Calculated properties

DFT (r2SCAN) run on Al6Fe (No. 63), dilute-limit Cu incorporation (remark: it replaces Al; with a chemical potential of 0.0 eV for the replaced atom) finished: solution energy referenced to the solute's elemental chemical potential = -0.47 eV
r²SCAN+rVV10 run on ZrO4C (No. 62) finished: magnetic moment = 0.0 μB per atom
r²SCAN+rVV10 run on MnCuCaTe3 (No. 11) finished: density of states at the Fermi level = 0.38 per eV per atom
r²SCAN+U run on TiV2O5 (P-1) finished: mean atomic volume = 10 Å³ per atom